Computed values

compound & space group & system & functional & remark & result \\
\hline
Hf-Nb-Mn compound Hf3NbMn4 & Pmmm & - & r2SCAN & - & electrons per atom (filled shells, Hf 5d) 3.2; band centre from the Fermi level (filled shells, Hf 5d) -2.12 eV; electrons per atom (filled shells, Nb 4d) 4.4; band centre from the Fermi level (filled shells, Nb 4d) -2.30 eV; electrons per atom (filled shells, Mn 3d) 5.8; band centre from the Fermi level (filled shells, Mn 3d) -2.10 eV \\
CsFeF4 & Pmma & - & r²SCAN+U & - & bulk over shear modulus 1.81; longitudinal sound speed 4.40 km/s; transverse sound speed 2.48 km/s; mean sound speed 2.76 km/s; Debye temperature 321 K; minimum lattice thermal conductivity 0.80 W/(m K) \\
TaCo6Zn & Fm-3m & - & r2SCAN & - & volume 11.8 Å³/atom \\
Au2Tl2I3Br5 & P1 & +1.5% (001) biaxial strain & r²SCAN+rVV10 & without LO-TO splitting & top optical phonon 238 cm-1 \\
potassium cerium bismuth selenide (K3CeBi2Se6) & C2/m & - & r²SCAN+rVV10 & - & sizes of spin moments (with spin-orbit coupling, Ce) 1.01 μB; net spin moment (with spin-orbit coupling) 0.99 μB per formula unit \\
Li2UPuN4 & I-4m2 & - & r2SCAN & - & effective density of valence states at 300 K 1.1e+20 per cm³; distance to the next valence band of its spin 0.05 eV; distance to the valence top of the other spin 0.59 eV \\
Mo2S2SeTe & - & isolated sheet & GW (G₀W₀@r²SCAN) & - & calculated smallest direct gap 2.131 eV \\
amorphous Si49Al26B25 oxide & - & - & r²SCAN+rVV10 & a learned potential made the glass & longitudinal speed of sound 5.59 km/s; transverse speed of sound 3.33 km/s \\
palladium telluride (Pd8Te) & I4/mmm & - & r2SCAN & - & states at the Fermi level 0.99 per eV per atom \\
Mn-Fe-Co compound Mn2Fe3Co2 & C2/m & (110)-oriented surface, film 3.8 angstroms in thickness & MEAM (force field) & - & surface energy 1.96 J/m2 \\
Ba2GaRuO6 & Fm-3m & - & r2SCAN & - & nearest neighbours (Ru–O) 1.98 Å; nearest neighbours (Ga–O) 2.02 Å; nearest neighbours (Ba–O) 2.82 Å \\
LaYCo & P21/m & - & r2SCAN & - & width of hyperbolic range 0.00 eV; mean interband ε2 from 800 to 2500 nm 33 \\
Fm-3m ZrN(100) on P63/mmc Cr2AlC(0001) & - & - & r²SCAN+rVV10 & - & work of separation 2.88 J/m²; shortest distance across 2.23 Å; contact potential -2.54 eV \\
calcium cerium vanadium oxide (CaCeV2O8) & I-4m2 & - & r²SCAN+rVV10 & - & energy of formation -3.12 eV/atom \\
Ba4CaInAl5 & P-6m2 & - & r2SCAN & - & states at the Fermi level per eV per atom of its element (Ba 5d) 0.51; states at the Fermi level per eV per atom of its element (Ca 3d) 0.54; states at the Fermi level per eV per atom of its element (In 5s) 0.014; states at the Fermi level per eV per atom of its element (In 5p) 1.34; states at the Fermi level per eV per atom of its element (Al 3p) 0.39 \\
Ba-Pt-Au compound BaPtAu11 & C2/m & - & r2SCAN & - & states at the Fermi level 0.28 per eV per atom \\
calcium platinum copper germanide (Ca2PtCu3Ge4) & P-4m2 & - & r2SCAN & - & mean Bader charge (Ca) 1.42 e; mean Bader charge (Pt) -1.08 e; mean Bader charge (Cu) -0.24 e; mean Bader charge (Ge) -0.26 e \\
Gd6RuCl10 & P-1 & - & r²SCAN+rVV10 shifted to the HSE06 gap & - & calculated onset above band gap 0.05 eV; onset of direct absorption at 10 per μm 1.57 eV; direct absorption at 589 nm 8.6 per μm; efficiency of an ideal solar cell 0.5 μm thick by direct absorption 21.9 % \\
yttrium gallium antimonide (Y2GaSb) & Cmcm & - & r²SCAN+rVV10 & - & volume 26.9 Å³/atom \\
tantalum palladium selenide (Ta2Pd3Se8) & Pbam & Er-for-Pd substitution, Wyckoff position 4g (0.14, 0.28, 0) & r²SCAN with HSE06 band edges & - & zero phonon line (hole capture at charge 0) 0.83 eV; relaxation energy (hole capture at charge 0) 0.19 eV; mean phonon energy (hole capture at charge 0) 16 meV; lower bound on the Huang Rhys factor (hole capture at charge 0) 11.9; classical barrier to nonradiative capture (hole capture at charge 0) 0.52 eV; emission peak if radiative (hole capture at charge 0) 0.63 eV \\
NdSmO2Se & P3m1 & - & r2SCAN & - & volume 19.1 Å³/atom \\
zirconium chromium selenide (ZrCrSe4) & P2/m & - & HSE06 & - & density of states within about 0.2 eV of the Fermi level 0.308 states/eV per atom; spin polarisation near the Fermi level 38.00 %; largest spin moment on one atom 3.083 μB \\
SrPtTeO6 & P312 & - & r2SCAN & - & largest Pockels coefficient 0.46 pm/V; largest n3r 4.40 pm/V; largest n3r over the permittivity along the field 0.45 pm/V \\
Au-Cu compound AuCu5 & P-62m & (10-10)-oriented surface, film 3.9 angstroms in thickness & r²SCAN+SOC & doubtful: it includes the strain energy of another functional's geometry & surface energy 1.61 J/m2 \\